Simulation summary

| Formula | Space group | Case | Method | Remark | Result |
|---|---|---|---|---|---|
| YAgIn2 | P4/mmm | - | DFT-r2SCAN | - | principal EFG component V$_{zz}$ at the Y site 0.47 ×10²¹ V/m²; EFG asymmetry parameter η at the Y site 0.00; principal EFG component V$_{zz}$ at the Ag site 0.53 ×10²¹ V/m²; EFG asymmetry parameter η at the Ag site 0.00; principal EFG component V$_{zz}$ at the In site 12.3 ×10²¹ V/m²; EFG asymmetry parameter η at the In site 0.02 |
| Al$_3$Ni$_4$Sc | R$\bar{3}$m | - | DFT-r2SCAN | - | optical reflectivity R at 450 nm 42 %; optical reflectivity R at 550 nm 47 %; optical reflectivity R at 633 nm 50 %; optical reflectivity R at 650 nm 51 % |
| CoSe$_5$ | P2/m | - | DFT-r2SCAN | - | Co 3d projected DOS at the Fermi level (states/eV per Co atom) 0.64; Se 4p projected DOS at the Fermi level (states/eV per Se atom) 0.45 |
| UY$_2$Rb$_2$S$_6$ | C2/m | - | r²SCAN+rVV10 | - | per-atom electron population of the occupied Rb(4p) states 6.0; DOS-weighted average of E − E$_{VBM}$ over occupied Rb 4p states -11.20 eV; per-atom electron population of the occupied Y(4d) states 1.7; per-atom electron population of the occupied U(6d) states 2.3; per-atom electron population of the occupied U(5f) states 2.9; DOS-weighted average of E − E$_{VBM}$ over occupied U 5f states -0.70 eV |
| Hf$_3$PSe$_3$ | I4$_1$32 | - | DFT-r2SCAN | - | principal EFG component V$_{zz}$ at the Hf site -4.98 ×10²¹ V/m²; EFG asymmetry parameter η at the Hf site 0.69; absolute value of eQV_zz/h at the hafnium nucleus 406 MHz; highest zero-field quadrupole resonance frequency of the Hf nuclei 82.7 MHz; principal EFG component V$_{zz}$ at the P site -0.164 ×10²¹ V/m²; EFG asymmetry parameter η at the P site 0.00 |
| Cr$_3$Nb$_2$B$_4$ | P2$_1$/c | - | DFT-r2SCAN | - | stiffness matrix element C$_{44}$ 216 GPa; stiffness matrix element C$_{55}$ 216 GPa; stiffness matrix element C$_{66}$ 249 GPa; stiffness matrix element C$_{15}$ -9.2 GPa; stiffness matrix element C$_{25}$ 9.3 GPa; stiffness matrix element C$_{35}$ -14.1 GPa |
| Mo$_2$Zn$_3$O$_9$ | P2$_1$/m | Cl$_\text{O}$ defect, site 2e at 0.58 0.25 0.16 | DFT-HSE06 | further charges may be stable | (0/1+) level relative to the valence band maximum 3.01 eV; (0/1+) level's depth below the conduction band minimum 1.49 eV |
| interface of MgTe$_{0.1875}$Se$_{0.8125}$ with MgTe$_{0.1875}$S$_{0.8125}$ grown on InP(001) | - | - | HSE06+SOC | - | barrier height for electrons going from MgTe0.1875Se0.8125 to MgTe0.1875S0.8125 0.131 eV; barrier height for holes going from MgTe0.1875Se0.8125 to MgTe0.1875S0.8125 0.277 eV; calculated bandgap of MgTe0.1875Se0.8125 2.869 eV; calculated bandgap of MgTe0.1875S0.8125 3.276 eV |
| ZrS$_2$I$_2$ | P$\bar{1}$ | - | r²SCAN+rVV10 | - | stiffness matrix element C$_{11}$ 57.4 GPa; stiffness matrix element C$_{12}$ 14.1 GPa; stiffness matrix element C$_{13}$ 6.1 GPa; stiffness matrix element C$_{22}$ 52.3 GPa; stiffness matrix element C$_{23}$ 6.9 GPa; stiffness matrix element C$_{33}$ 22.3 GPa |
| W$_4$TiSe$_{10}$ | P$\bar{3}$m1 | - | GFN1-xTB (tight binding) | - | cell volume per atom 18.0 Å³/atom |
| AlTiAu$_2$ | Fm$\bar{3}$m | on the lattice of Zr2TiAl | DFT-HSE06 | without LO-TO splitting | highest optical phonon frequency at Γ 113 cm^-1 |
| PtFe$_5$ | P4/mmm | - | DFT-r2SCAN | - | ε$_2$^inter(3 eV) 14; ε$_2$^inter(5 eV) 6.2 |
| Au$_3$Ti$_2$Ca | P4/mmm | - | DFT-PBEsol | - | lowest zone-centre optic mode frequency (negative when imaginary) 51.24 cm^-1 |
| Y$_3$CsTe$_4$ | R$\bar{3}$m | (0001) facet | DFT-PBEsol | - | E$_{surf}$ 0.33 J m⁻² |
| SnV$_2$HfS$_8$ | P2/m | spins alternating (001) planes | SCAN+rVV10 | - | N(E) within ~0.4 eV of E$_F$ 0.348 states/eV per atom; maximum local spin moment 1.259 Bohr magnetons |
| langasite-type barium niobium gallium silicate | - | - | DFT-r2SCAN | - | incompressibility 99 GPa |
| Co$_2$LaCaGe$_4$ | Amm2 | (011) facet, La termination above Ge | DFT-r2SCAN | - | vacuum work function 2.99 eV |
| MnMg$_3$O$_4$ | Pmmm | -0.8% biaxial strain in the (010) plane | DFT-HSE06 | - | maximum local spin moment 4.354 Bohr magnetons |
| Zn on CdZnTe2(001) | - | - | r²SCAN with HSE06 band edges | this method failed a lab check: a barrier's change between two contacts on one III–V crystal; this method failed a lab check: a barrier's change between two nitrides or other such compounds on Si or Ge | n-type SBH 0.408 eV; p-type SBH 1.07 eV |
| Pd$_4$CaO$_8$ | R$\bar{3}$m | -3% biaxial strain in the (0001) plane | DFT-r2SCAN | doubtful | strain energy 18.98 meV atom⁻¹ |
| ScAgTe2 | P-421m | - | AM05 | - | lowest zone-centre optic mode frequency (negative when imaginary) 46.16 cm^-1 |
| Im-3m Cr(110) on F-43m NbFeSb(110) | - | - | r²SCAN+rVV10 with HSE06 band edges | this method failed a lab check: a barrier's change between two metals on one substrate | n-type SBH 0.41 eV; p-type SBH 0.84 eV |
| PaPmSe$_4$ | C2/m | - | r²SCAN+rVV10 | - | mean atoms-in-molecules (AIM) basin volume for Pm 19.5 Å³; mean atoms-in-molecules (AIM) basin volume for Pa 20.1 Å³; mean atoms-in-molecules (AIM) basin volume for Se 36.8 Å³ |
| full-Heusler TiFe$_2$Si | - | - | DFT-r2SCAN | - | shear modulus G 171 GPa; Young's modulus 419 GPa |